DFT results

Na2LiRhH6 [P-3m1, trigonal] by G0W0 with spin-orbit coupling => theoretical band gap Eg 5.19 eV
Rb2CuTaS4 [Fddd, orthorhombic] by DD-r²SCANH with spin-orbit coupling => theoretical band gap Eg 4.28 eV
BaSrI4 [I41/amd] by HSEsol => theoretical band gap Eg 3.99 eV
Cs2CaZn2Te4 [Ibam, orthorhombic] by r2SCAN => theoretical band gap Eg 2.49 eV
KMgInSb2 [I-4m2] by HSEsol => theoretical band gap Eg 0.54 eV
LuCo2Al [Fm-3m, cubic] by LDA => theoretical band gap Eg 0.00 eV
AuAlGa [F-43m], 1 + 1 superlattice by r2SCAN => theoretical band gap Eg 0.00 eV
ZrPtS4 [P2/m, monoclinic] by HSE06@PBE => theoretical band gap Eg 1.24 eV
Cs2CrCl4 (dicesium chromium tetrachloride) [C2/c, monoclinic] by r²SCAN+U => theoretical band gap Eg 1.52 eV
Sr4BiSbO [I4mm, tetragonal] by HSE06 => theoretical band gap Eg 1.55 eV
AgHF2 (silver hydrogen difluoride) [R-3m, rhombohedral] by HSE06@PBE => theoretical band gap Eg 3.53 eV
SnP2Se6 [P-31c, trigonal], start: r²SCAN by GW (G0W0 from r²SCAN) => theoretical band gap Eg 1.25 eV